Simulation summary

| compound | symmetry | system | functional | remark | result | experiment |
|---|---|---|---|---|---|---|
| ZnHfN2 | P3m1 | electrons | HSE06+SOC | - | Seebeck coefficient at 600 K (doping 1e+18 per cm³) -780 μV/K; Seebeck coefficient at 600 K (doping 1e+19 per cm³) -582 μV/K; Seebeck coefficient at 600 K (doping 1e+20 per cm³) -384 μV/K; Seebeck coefficient at 600 K (doping 1e+21 per cm³) -190 μV/K | - |
| triclinic Pt₂Ga₁₃ | P1̄, No. 2 | - | DFT-r2SCAN | - | resistivity times mean free path along worst axis 22.2 ×10⁻¹⁶ Ω m² | - |
| tetragonal Rh₂UO₆ | P4₂/mnm, No. 136 | n-type carriers | r2SCAN+SOC | The undoped crystal's own electrons and holes change the coefficient by 10 μV/K or more up to 10¹⁸ per cm³ at 300 K, up to 10²⁰ at 600 K and up to 10²¹ at 900 K, and the second set's often at heavier doping and lower temperature too. Those values, of which some even have their sign reversed, hang on the gap, and on giving electrons and holes the same relaxation time. r2SCAN usually makes a gap too narrow. HSE06 gives these bands a gap of 1.96 eV; The electrons are so heavy that they may hop rather than move in bands, which the calculation assumes | highest power factor over relaxation time (300 K) 5.5 ×10¹⁰ W/(m K² s); highest power factor over relaxation time (600 K) 3.5 ×10¹⁰ W/(m K² s); highest power factor over relaxation time (900 K) 0.22 ×10¹⁰ W/(m K² s) | - |
| rhombohedral Y₈AlSb₃Te₄ | R3̄m, No. 166 | - | MACE-MPA-0 (machine-learned potential) | - | bulk modulus 55 GPa | - |
| Ni3P2Se8 | P-3m1 | at 300 K | r2SCAN+rVV10 | - | frequency below which heat is carried (50%) 28 cm-1; frequency below which heat is carried (90%) 100 cm-1 | - |
| monoclinic LiGaAs₂O₇ | C2, No. 5 | - | DFT-r2SCAN | - | density 4.52 g/cm³ | LiGaAs2O7 (monoclinic): density 4.543 g/cm³ (X-ray density from lattice parameters) |
| cubic BaPu₂O₄ | Fd3̄m, No. 227 | - | r2SCAN+U | - | field gradient Vzz (Ba) 0.00 ×10²¹ V/m²; field gradient Vzz (O) -0.77 ×10²¹ V/m²; field gradient's asymmetry (O) 0.00; quadrupole coupling size (O) 0.479 MHz; highest NQR line (O) 0.144 MHz | - |
| orthorhombic Sc₂ZrN | Immm, No. 71 | - | DFT-r2SCAN | - | interband ε2 (3 eV) 6.1; interband ε2 (5 eV) 6.6 | - |
| hexagonal Nb₂Mn₃Ni | P6₃/mmc, No. 194 | - | DFT-r2SCAN | - | plasma frequency 1.92 eV; rms Fermi velocity 1.47 ×10⁵ m/s; resistivity times mean free path 21.7 ×10⁻¹⁶ Ω m²; lowest plasma frequency 1.78 eV; highest plasma frequency 2.16 eV; resistivity times mean free path along best axis 17.2 ×10⁻¹⁶ Ω m² | - |
| triclinic Ag₂SiTeS₄ | P1, No. 1 | - | r2SCAN+rVV10 | - | elastic constant (C45) -0.8 GPa; elastic constant (C46) 6.4 GPa; elastic constant (C56) 0.9 GPa | - |
| rhombohedral AgZr₄Se₈ | R3̄m, No. 166 | - | r2SCAN+rVV10 | - | interband ε2 (3 eV) 4.4; interband ε2 (5 eV) 11 | - |
| monoclinic YFeGe₂O₇ | C2/m, No. 12 | - | r2SCAN+U shifted to the HSE06 gap | - | refractive index at 589 nm (at 56° from c) 1.89; refractive index at 589 nm (along b) 1.91; refractive index at 589 nm (at 28° from a) 1.95 | - |
| cubic Mg₄Hf₄Cu₃AgAu₄ | P4̄3m, No. 215 | - | DFT-PBEsol | - | energy of formation -0.38 eV/atom | - |
| La2Mg2Sb3 | C2/m | - | r2SCAN+rVV10 | - | mean Bader charge (La) 1.48 e; mean Bader charge (Mg) 1.53 e; mean Bader charge (Sb) -2.01 e | - |
| PtN2 | Pa-3 | holes | r2SCAN+SOC | - | highest power factor over relaxation time (with a coefficient of at least 100 microvolt per K, 300 K) 21 ×10¹⁰ W/(m K² s) | - |
| tetragonal CdZn₃Te₄ | I4̄2m, No. 121 | (102) facet | DFT-r2SCAN | - | surface energy 0.30 J/m2 | - |